Simulation summary

Within HSE06, a N(O) center in CdI2-type NiO2 is found to have an E(0/1-) - E_VBM of 1.62 eV and an E_CBM - E(0/1-) of 0.87 eV. Within r²SCAN with HSE06 band edges, a H(i) center in Na2Ge3P3 (space group #12) is found to have an E(1+/1-) - E_VBM of 1.35 eV and an E_CBM - E(1+/1-) of 0.37 eV. Within HSE06, a S(F) center in SrSbS2F (space group #2) (site 2i at 0.0 0.25 1.0) is found to have an E(3+/1+) - E_VBM of 0.56 eV, an E_CBM - E(3+/1+) of 1.50 eV, an E(1+/1-) - E_VBM of 1.54 eV and an E_CBM - E(1+/1-) of 0.52 eV. Electrons trapped by the film itself in O60Sr20Ti20 glass (mean over sites) was studied in HSE06 (remark: this method failed its lab check; a learned potential made the glass; often metastable), where its E(1-/2-) - E_VBM equals 5.09 eV and its E_CBM - E(1-/2-) equals -0.28 eV. Within r²SCAN with HSE06 band edges, a C(N) center in In3GaN4 (space group #8) (site 2a at 0.43 0 0.1) (remark: further charges may be stable) is found to have an E(3+/2+) - E_VBM of 0.94 eV, an E_CBM - E(3+/2+) of 0.06 eV, an E(2+/1+) - E_VBM of 0.98 eV, an E_CBM - E(2+/1+) of 0.03 eV, an E(1+/0) - E_VBM of 1.00 eV and an E_CBM - E(1+/0) of 0.01 eV. Interstitial C in amorphous ZrO2 (mean over sites) was studied in HSE06 (remark: this method failed its lab check; a learned potential made the glass), where its E(2+/4-) - E_VBM equals 3.80 eV and its E_CBM - E(2+/4-) equals 1.41 eV. An Al(Zn) center in ZnInGeAs3 (space group #8) was studied in HSE06 (remark: further charges may be stable), where its E(1+/0) - E_VBM equals 0.30 eV and its E_CBM - E(1+/0) equals 0.00 eV. Experimentally, SiC (4H, P63mc) has a defect level below the conduction band of 93 meV, or 0.093 eV (for P, donor). Experimentally, SiC (phase not stated) has a defect level below the conduction band of 0.06 eV (for P, donor, hexagonal site). Within HSE06, P on C's site in 10H-SiC (space group P3m1) (site 1a at 0 0 0.68) is found to have an E(1+/0) - E_VBM of 2.84 eV and an E_CBM - E(1+/0) of 0.07 eV. A C(S) center in 2H-WS2 was studied in HSE06 (remark: further charges may be stable), where its E(0/1-) - E_VBM equals 0.71 eV and its E_CBM - E(0/1-) equals 0.87 eV. A Hg(S) center in MgHg3S4 (space group #215) was studied in HSE06, where its E(2+/1+) - E_VBM equals 1.34 eV, its E_CBM - E(2+/1+) equals 0.02 eV, its E(1+/0) - E_VBM equals 1.37 eV and its E_CBM - E(1+/0) equals 0.00 eV. Within r2SCAN, a Sn(Hf)-S(O) pair in monoclinic HfO2 (space group #14) (remark: the host may rearrange around S_O–Sn_Hf(+6); S_O–Sn_Hf(+6) may not be converged; a level of S_O–Sn_Hf may be missing) is found to have an E(6+/4+) - E_VBM of 0.15 eV. An As(Se) center in guanajuatite (Bi2Se3) (site 4c at 0.37 0.25 0.55) was studied in r²SCAN+rVV10 with HSE06 band edges, where its E(3+/1+) - E_VBM equals 0.56 eV, its E_CBM - E(3+/1+) equals 0.97 eV, its E(1+/1-) - E_VBM equals 0.76 eV and its E_CBM - E(1+/1-) equals 0.77 eV. Within HSE06, a Li(Ga)-Al(Ga) pair in monoclinic Ga2O3 is found to have an E(1+/0) - E_VBM of 1.12 eV, an E_CBM - E(1+/0) of 3.06 eV, an E(0/1-) - E_VBM of 1.34 eV, an E_CBM - E(0/1-) of 2.85 eV, an E(1-/2-) - E_VBM of 1.58 eV and an E_CBM - E(1-/2-) of 2.61 eV. An O(i) center in AlTaO4 (space group #12) was studied in HSE06, where its E(2+/1+) - E_VBM equals 0.18 eV, its E_CBM - E(2+/1+) equals 5.56 eV, its E(1+/0) - E_VBM equals 1.85 eV, its E_CBM - E(1+/0) equals 3.89 eV, its E(0/2-) - E_VBM equals 3.06 eV and its E_CBM - E(0/2-) equals 2.68 eV. Within r²SCAN with HSE06 band edges, a Sc(Ca) center in Ca2ScSbO6 (space group #14) (remark: further charges may be stable) is found to have an E(1+/1-) - E_VBM of 4.76 eV and an E_CBM - E(1+/1-) of 1.03 eV. An O(As) center in Hg2Ge2AsP3 (space group #5) was studied in HSE06, where its E(1+/0) - E_VBM equals 0.49 eV and its E_CBM - E(1+/0) equals 0.00 eV. Within HSE06, a N(O) center in Tb3WO6(BO3) (space group #173) (site 6c at 0.13 0.62 0.22) (remark: further charges may be stable; 4f levels left out) is found to have an E(3+/2+) - E_VBM of 0.53 eV, an E_CBM - E(3+/2+) of 4.33 eV, an E(2+/1+) - E_VBM of 1.86 eV, an E_CBM - E(2+/1+) of 3.00 eV, an E(1+/1-) - E_VBM of 1.99 eV and an E_CBM - E(1+/1-) of 2.87 eV. Within r²SCAN with HSE06 band edges, La vacancy in La2Zr2O7 (space group Fd-3m) is found to have an E(3+/2+) - E_VBM of 0.38 eV and an E_CBM - E(3+/2+) of 5.23 eV. Within HSE06, an O(F) center in CaCuSF (space group #129) is found to have an E(0/1-) - E_VBM of 0.11 eV and an E_CBM - E(0/1-) of 2.79 eV. An Al(Zn) center in ZnTe (space group #186) (site 2b at 1/3 2/3 0.75) was studied in r²SCAN+rVV10 with HSE06 band edges, where its E(1+/1-) - E_VBM equals 2.07 eV and its E_CBM - E(1+/1-) equals 0.25 eV. A Cr(Ga) center in wurtzite GaN was studied in r²SCAN with HSE06 band edges, where its E(3+/2+) - E_VBM equals 0.03 eV, its E_CBM - E(3+/2+) equals 3.16 eV, its E(2+/1+) - E_VBM equals 0.29 eV, its E_CBM - E(2+/1+) equals 2.91 eV, its E(1+/0) - E_VBM equals 2.37 eV and its E_CBM - E(1+/0) equals 0.83 eV. Se on Zn's site in Zn4Te3Se (space group P-43m) was studied in HSE06, where its E(1+/0) - E_VBM equals 0.22 eV, its E(0/2-) - E_VBM equals 1.55 eV and its E_CBM - E(0/2-) equals 0.53 eV. A Va(Bi) center in BiMgVO5 (space group #14) was studied in r²SCAN with HSE06 band edges (remark: further charges may be stable), where its E(2+/1+) - E_VBM equals 0.95 eV, its E_CBM - E(2+/1+) equals 3.44 eV, its E(1+/0) - E_VBM equals 1.20 eV, its E_CBM - E(1+/0) equals 3.20 eV, its E(0/2-) - E_VBM equals 1.54 eV and its E_CBM - E(0/2-) equals 2.86 eV. Mo on La's site in amorphous La2O3 (mean over sites) was studied in HSE06 (remark: this method failed its lab check; a learned potential made the glass), where its E(3+/2+) - E_VBM equals 2.34 eV, its E_CBM - E(3+/2+) equals 2.44 eV, its E(2+/1+) - E_VBM equals 2.87 eV, its E_CBM - E(2+/1+) equals 1.91 eV, its E(1+/0) - E_VBM equals 3.35 eV and its E_CBM - E(1+/0) equals 1.42 eV.